Crystal  Space group  Case  Method  Remark  Result
monoclinic CdK₂SbH  P2₁/m  -  r2SCAN+SOC  -  energy separation of the spin-split valence bands 0.00 meV; valence-band linear Rashba/Dresselhaus spin-splitting coefficient 0.00 eV Å; spin splitting of the conduction band 0.00 meV; conduction band spin splitting parameter α_c 0.00 eV Å
tetragonal AgZrHf₂N  P4/mmm  neutral interstitial boron atom, 30 atoms per supercell, pure elements as reference  DFT-HSE06  doubtful: it includes the strain energy of another functional's geometry  E_form -0.06 eV
orthorhombic UNiNaSe₃  Cmcm  -  DFT-r2SCAN  -  D(E_F) 0.36 per eV per atom
Pb (001) in contact with BaF₂ (111) (fluorite type)  -  -  r2SCAN+rVV10  this method failed a lab check: a work of adhesion's change between two substrates  separation work 0.27 J/m²; work of adhesion (capped at twice the metal surface energy) 0.27 J/m²; Young contact angle θ_Y 115 °
monoclinic MnRb₃Cl₆  P2₁/c  -  r2SCAN+U+rVV10  -  300 K effective density of valence-band states N_V 4.2e+20 cm⁻³; splitting between the top valence band and the next same-spin band 0.00 eV; energy offset to the valence-band maximum of the other spin channel 0.60 eV
CuCN  R3m  -  PET-MAD-S 1.6+D3(BJ) (machine-learned potential)  -  min. optical phonon freq. at Γ (imag. as negative) 187.6 cm-1
monoclinic TaGaOBr₄  C2  -  r2SCAN+rVV10  -  hole mass 6° off the c-axis 0.37 m_0; hole effective mass at 6° from the normal to the bc plane 1.6 m_0; effective hole mass parallel to b 2.9 m_0
tetragonal Cu₂SiTe₄  I4̄2m  -  r2SCAN+rVV10  -  Cu 3d electron count per atom (filled states) 9.7; band center ε_3d − E_F of occupied Cu states -2.75 eV; Si 3p electron count per atom (filled states) 2.5; Te 5s electron count per atom (filled states) 1.8; band center ε_5s − E_F of occupied Te states -11.28 eV; Te 5p electron count per atom (filled states) 4.4
Sr3CoNbO7  Aea2  -  PBEsol+DMFT at 600 K  -  proportion of states on the magnetic ions at the poorer edge of the DMFT band gap, defined as 0 if the gap is absent or set by a broad band 0.00 %
monoclinic NaB₃SeO₇  P2₁/c  -  DFT-r2SCAN  -  nearest-neighbour bond length d(B–O) 1.35 angstrom; nearest-neighbour bond length d(Se–O) 1.63 angstrom; nearest-neighbour bond length d(Na–O) 2.38 angstrom
tetragonal AgRh₃Sc₄  P4/mmm  -  DFT-r2SCAN  -  ⟨V_Bader⟩(Sc) 10.6 Å³; ⟨V_Bader⟩(Rh) 23.8 Å³; ⟨V_Bader⟩(Ag) 25.4 Å³
monoclinic DyTbCl₃  C2/m  -  r2SCAN+rVV10  -  m_h* (∥ a) 1.6 m_0; effective hole mass parallel to b 1.8 m_0